[r²SCAN] MgNb3O8 in Cm, No. 8, (010) facet, top layer half a plane of MgNb3O8, then MgNb3O8, from the bulk band edges: surface electron affinity χ = 3.6 eV
[r²SCAN] Na2OsO4 in P-62m, (11-20) surface, ending in Na3O2 over O, from the bulk band edges: surface electron affinity χ = 3.4 eV
[HSE] AgO24P6Ti4 in P-1, No. 2, (100) facet, top layer AgO (out of AgO2), then O, from the bulk band edges: surface electron affinity χ = 7.5 eV
[WC] ordered InP0.2As0.8 in Imm2, No. 44, (100) facet, 8.6 Å film: surface electron affinity χ = 3.9 eV
[r²SCAN] skutterudite Co2Ge3S3 in R-3, No. 148, (10-11) facet, top layer GeS2, then Ge, from the bulk band edges: surface electron affinity χ = 4.0 eV
[SCAN] ilmenite-type GeMgO3 in R-3, No. 148, (10-11) facet, 4.1 Å film: surface electron affinity χ = 2.2 eV
[r²SCAN] AsCoV, slab model of the (110) surface, about 8 Å thick (on the ordered crystal's own axes) (remark: doubtful): electron affinity χ = 4.5 eV
[r2SCAN+U+rVV10] F3InMn in P-1, No. 2, (010) facet, top layer F, then In, from the bulk band edges: surface electron affinity χ = 3.0 eV
[HSE] AlCs6K3Sb4 in P6_3/mmc, No. 194, (10-11) facet, top layer half a plane of K, then half a plane of Sb, half a plane of K and Cs, from the bulk band edges: surface electron affinity χ = 1.2 eV
[r²SCAN] AgO4PZn in P2_1/c, No. 14, (021) facet, top layer ZnO, then AgO2, from the bulk band edges: surface electron affinity χ = 4.2 eV
[r²SCAN] Mg2GaPN4 in Pmn21, (230) surface, ending in MgGa (out of Mg4Ga2P2N4) over N, N, Mg3GaP2N4 (out of Mg4Ga2P2N4) and N, from the bulk band edges: surface electron affinity χ = 1.3 eV
[HSE] rock-salt MnO in Fm-3m, (210) surface, ending in MnO over MnO, from the bulk band edges: surface electron affinity χ = 1.9 eV
[r2SCAN+rVV10] K2S3 in Cmc2_1, No. 36, (010) facet, top layer K, then K and 2 S, from the bulk band edges: surface electron affinity χ = 1.7 eV
[HSE] F7K3Zn2 in I4/mmm, No. 139, (101) facet, top layer half a plane of K, then F, K and F, from the bulk band edges: surface electron affinity χ = 0.5 eV
[HSE] SiP, Al substituting for Si in a sheet, 1 in 32 (remark: doubtful): electron affinity χ = 5.7 eV
[HSE] MgO7S2 in P-1, No. 2, (101) facet, top layer 2 O, then SO2, from the bulk band edges: surface electron affinity χ = 2.3 eV